| formula | space group | functional | result |
|---|---|---|---|
| monoclinic CoFe7 | P2/m, monoclinic | r²SCAN | E_hull 17 meV per atom; cohesive energy per atom 4.72 eV/atom; Fermi-level density of states 0.63 per eV per atom; unrenormalised electronic heat capacity coefficient 11.84 mJ/(mol K²); crystal density 8.06 g cm⁻³ |
| orthorhombic CuPd4 | Fmmm, orthorhombic | PBEsol+DMFT | Sommerfeld constant 22.295 mJ/(mol K²) |
| Li2IrIn | F-43m | r²SCAN | E_hull 35 meV per atom; cohesive energy per atom 3.49 eV/atom; Fermi-level density of states 0.29 per eV per atom; unrenormalised electronic heat capacity coefficient 2.76 mJ/(mol K²); crystal density 8.68 g cm⁻³; energy of formation including the spin-orbit interaction -0.309 eV/atom |
| PtAl | - | r²SCAN | ΔV/V on formation from the elements -7.00 %; formation enthalpy -214 kJ/mol; signed distance to the convex hull of competing phases (negative if stable) -15.8 kJ/mol; Young's modulus E 219 GPa; incompressibility 203 GPa; modulus of elasticity in shear 83 GPa |